Computed values

## RuRh in R-3m
r²SCAN results
unit-cell volume (hexagonal axes, 6 atoms): 81.65 Å³

## La2Zn2BN3 in Immm
r²SCAN results
unit-cell volume (Z = 20): 2509 Å³

## CoCu5 in P2/m
MACE-MPA-0 (machine-learned potential) results
unit-cell volume (6 atoms): 70.98 Å³

## Ti4Mn6AlGe in Amm2
r²SCAN results
unit-cell volume: 349.4 Å³
number of formula units Z: 2
volume per atom: 14.56 Å³